DFT results

[DFT-PBEsol] tetragonal Ag2CoSiTe4 (I-4, No. 82) (remark: not the ground state): volume of the unit cell (Z = 2) = 442.6 Å³, volume per atom = 27.66 Å³
[r2SCAN+rVV10] tetragonal Mo2FeB2 (molybdenum iron boride) (P4/mbm, No. 127): conventional cell volume (Z = 2) = 104.2 Å³